Computed values

TaMnCoGa (#216)
functional: r²SCAN
compression modulus: 233 GPa